Simulation summary

GdScZn4 (space group P6/mmm)
functional: r²SCAN
interband ε2 (3 eV): 7.4
interband ε2 (5 eV): 9.9

Ca2Rh2CuSi3 (space group Amm2, no. 38)
functional: r²SCAN
interband ε2 (0.5 eV): 39
interband ε2 (0.75 eV): 32
interband ε2 (1 eV): 27
interband ε2 (1.25 eV): 26
interband ε2 (1.5 eV): 25
interband ε2 (2 eV): 17

AgZnGaAl2 (space group P21/m, no. 11)
functional: r²SCAN
interband ε2 (0.5 eV): 172
interband ε2 (0.75 eV): 120
interband ε2 (1 eV): 79
interband ε2 (1.25 eV): 55
interband ε2 (1.5 eV): 41
interband ε2 (2 eV): 24

Y2Ru2Ga2C (space group C2/m, no. 12)
functional: r²SCAN
interband ε2 (3 eV): 12
interband ε2 (5 eV): 7.7

Ca3AuZn8 (space group R3m)
functional: r²SCAN
interband ε2 (0.5 eV): 111
interband ε2 (0.75 eV): 66
interband ε2 (1 eV): 51
interband ε2 (1.25 eV): 47
interband ε2 (1.5 eV): 32
interband ε2 (2 eV): 20

AlTa4S8 (space group P63/mmc)
functional: r²SCAN
interband ε2 (3 eV): 9.6
interband ε2 (5 eV): 8.8

CaCu10Ag (space group Pmmm, no. 47)
functional: r²SCAN
interband ε2 (0.5 eV): 100
interband ε2 (0.75 eV): 33
interband ε2 (1 eV): 21
interband ε2 (1.25 eV): 21
interband ε2 (1.5 eV): 20
interband ε2 (2 eV): 13

CaRhCuSi2 (space group I-4m2)
functional: r²SCAN
interband ε2 (3 eV): 7.8
interband ε2 (5 eV): 6.5

CaPd2GeSi (space group P4/nmm, no. 129)
functional: r²SCAN
interband ε2 (0.5 eV): 40
interband ε2 (0.75 eV): 65
interband ε2 (1 eV): 44
interband ε2 (1.25 eV): 30
interband ε2 (1.5 eV): 19
interband ε2 (2 eV): 9.5

Ca2Mg2Zn (space group Cmc21)
functional: r²SCAN
interband ε2 (0.5 eV): 96
interband ε2 (0.75 eV): 78
interband ε2 (1 eV): 46
interband ε2 (1.25 eV): 32
interband ε2 (1.5 eV): 22
interband ε2 (2 eV): 9.9

Hf6Zn6O (space group Fd-3m)
functional: r²SCAN
interband ε2 (0.5 eV): 66
interband ε2 (0.75 eV): 38
interband ε2 (1 eV): 36
interband ε2 (1.25 eV): 32
interband ε2 (1.5 eV): 22
interband ε2 (2 eV): 22

Sc2Ni6B (space group R-3m, no. 166)
functional: r²SCAN
interband ε2 (3 eV): 15
interband ε2 (5 eV): 8.6

Y2Ir2Ga (space group Immm, no. 71)
functional: r²SCAN
interband ε2 (0.5 eV): 64
interband ε2 (0.75 eV): 41
interband ε2 (1 eV): 25
interband ε2 (1.25 eV): 22
interband ε2 (1.5 eV): 19
interband ε2 (2 eV): 10

SrPt2Sn2 (space group P21/m, no. 11)
functional: r²SCAN
interband ε2 (3 eV): 5.8
interband ε2 (5 eV): 6.5

La7Sn3C2 (space group Cmmm, no. 65)
functional: r²SCAN
interband ε2 (0.5 eV): 33
interband ε2 (0.75 eV): 25
interband ε2 (1 eV): 18
interband ε2 (1.25 eV): 16
interband ε2 (1.5 eV): 19
interband ε2 (2 eV): 19

Ta2MoIr (space group Fm-3m, no. 225)
functional: r²SCAN
interband ε2 (0.5 eV): 41
interband ε2 (0.75 eV): 24
interband ε2 (1 eV): 16
interband ε2 (1.25 eV): 15
interband ε2 (1.5 eV): 19
interband ε2 (2 eV): 31

La3Au2In (space group P4/mmm)
functional: r²SCAN
interband ε2 (0.5 eV): 64
interband ε2 (0.75 eV): 38
interband ε2 (1 eV): 36
interband ε2 (1.25 eV): 28
interband ε2 (1.5 eV): 22
interband ε2 (2 eV): 19

LaRh2Sn2 (space group I4/mmm, no. 139)
functional: r²SCAN
interband ε2 (0.5 eV): 50
interband ε2 (0.75 eV): 33
interband ε2 (1 eV): 26
interband ε2 (1.25 eV): 18
interband ε2 (1.5 eV): 17
interband ε2 (2 eV): 15

BaSrPt2As2 (space group P-3m1)
functional: r2SCAN+rVV10
interband ε2 (3 eV): 4.1
interband ε2 (5 eV): 6.0

LiLuCuAl (space group F-43m, no. 216)
functional: r²SCAN
interband ε2 (0.5 eV): 0.02
interband ε2 (0.75 eV): 6.4
interband ε2 (1 eV): 41
interband ε2 (1.25 eV): 34
interband ε2 (1.5 eV): 27
interband ε2 (2 eV): 17

Pt2Cu3Zn (space group Cmmm, no. 65)
functional: r²SCAN
interband ε2 (3 eV): 11
interband ε2 (5 eV): 5.8

Li5Sn2 (space group R-3m, no. 166)
functional: r²SCAN
interband ε2 (3 eV): 16
interband ε2 (5 eV): 5.0

Sr2PtP3 (space group Fmmm, no. 69)
functional: r²SCAN
interband ε2 (0.5 eV): 9.2
interband ε2 (0.75 eV): 23
interband ε2 (1 eV): 9.7
interband ε2 (1.25 eV): 9.0
interband ε2 (1.5 eV): 10
interband ε2 (2 eV): 14

Ti3Rh2Zn (space group P-3m1, no. 164)
functional: r²SCAN
interband ε2 (0.5 eV): 82
interband ε2 (0.75 eV): 61
interband ε2 (1 eV): 46
interband ε2 (1.25 eV): 39
interband ε2 (1.5 eV): 23
interband ε2 (2 eV): 17